monoclinic sodium indium sulfide Na5InS4 (space group P21/m, no. 11) | DFT (r2SCAN) | maximum polar LO phonon wavenumber: 342 cm^-1
tetragonal silver palladium fluoride Ag2PdF4 (space group I4/mmm, no. 139) | DFT (r2SCAN) | energy above the convex hull: 39 meV per atom | E_coh per atom: 3.16 eV per atom | density: 6.30 g cm⁻³
monoclinic bismuth cobalt manganese oxide Bi2CoMnO6 (space group C2/c, no. 15) | r²SCAN+U | bulk modulus B_0: 131 GPa
hexagonal BaTiSi3O9 (space group P-6c2, no. 188) | DFT (r2SCAN) (remark: signs depend on the cell's orientation) | lattice-mediated part of the Pockels coefficient r22: -1.64 pm/V
monoclinic intermetallic MnPt5 (space group C2/m, no. 12) | DFT (r2SCAN) | single-crystal elastic constant C46: 14.8 GPa
HfRuIrAl (space group F-43m), at 600 K | DFT (r2SCAN) | 50% thermal conductivity accumulation frequency at 100 nm grain size: 89 cm^-1 | 90% thermal conductivity accumulation frequency at 100 nm grain size: 163 cm^-1
monoclinic intermetallic MgIn2 (space group C2/m, no. 12) | DFT (r2SCAN) | bulk resistivity times mean free path along the axis where the product is largest: 11.1 ×10⁻¹⁶ Ω m²
tetragonal NpI4Cl (space group I4/m, no. 87) | r²SCAN+rVV10 shifted to the HSE06 gap | long-wavelength refractive index: 2.91 | ε_inf: 8.48 | optical constant n at 589 nm: 2.09 | long-wavelength birefringence: 0.874 | optical anisotropy Δn (589 nm): 0.101 | direct absorption onset at α = 1 μm⁻¹: 0.75 eV
rhombohedral Th3N4 (thorium(IV) nitride) (space group R-3m, no. 166), negative charge carriers (e⁻) | r²SCAN with spin–orbit coupling | peak thermoelectric power factor per relaxation time at 300 K: 22 ×10¹⁰ W/(m K² s) | peak thermoelectric power factor per relaxation time at 600 K: 48 ×10¹⁰ W/(m K² s) | peak thermoelectric power factor per relaxation time at 900 K: 65 ×10¹⁰ W/(m K² s)
tetragonal intermetallic AgAu4Zn3 (space group I4/mmm, no. 139) | DFT (r2SCAN) | Drude plasma frequency: 7.86 eV | rms band velocity at the Fermi level: 12.9 ×10⁵ m/s | ρ·λ: 10.5 ×10⁻¹⁶ Ω m² | minimum plasma frequency: 6.80 eV | ħω_p (max): 8.35 eV | resistivity scaling figure of merit ρλ for the best axis: 9.39 ×10⁻¹⁶ Ω m²
film of BaGe on Si(001) | r²SCAN with HSE06 band edges | n-type barrier height: 0.13 eV | p-type barrier height: 0.99 eV
rhombohedral CdInAsS (space group R3m, no. 160), neutral Cd vacancy, μ_Cd at the Cd-rich limit | r²SCAN+rVV10 | unrelaxed formation energy E_f: 3.39 eV | total magnetic moment change ΔM: 0.0 μB